monoclinic Sr$_2$Zn$_2$In (C2/c) | r2SCAN meta-GGA | d$_{NN}$(Zn–Zn) 2.58 Å | nearest-neighbour Zn–In distance 2.90 Å | nearest-neighbour Sr–Zn distance 3.29 Å
Ba2ScGaTe5 (Cmc21) | r2SCAN+rVV10 and r2SCAN | vibrational frequency with the highest IR intensity 155 cm-1 | IR intensity of the most intense mode 764 km/mol | IR intensity summed over all modes 2108 km/mol | largest ω$_{LO}$ among the polar modes 240 cm-1